First-principles data

GW (G0W0@r²SCAN) run on Ca3Ga2P4 (C2/c) finished: computed band gap = 2.01 eV
HSE06 run on InGa5Te3Se3, neutral Se-on-Te antisite (site 1 of 3) in a sheet, 36-atom cell finished: electron affinity = 3.39 eV
HSE06 run on MgAg2SnSe4 (I-42m) (remark: doubtful: it includes the strain energy of another functional's geometry) finished: formation energy = -0.60 eV/atom
r2SCAN run on Ti8IrPd3 (P4/mmm) finished: plasma frequency = 3.95 eV, rms Fermi velocity = 4.10 ×10⁵ m/s, resistivity times mean free path = 13.4 ×10⁻¹⁶ Ω m², lowest plasma frequency = 2.61 eV, highest plasma frequency = 4.47 eV, resistivity times mean free path along best axis = 10.5 ×10⁻¹⁶ Ω m²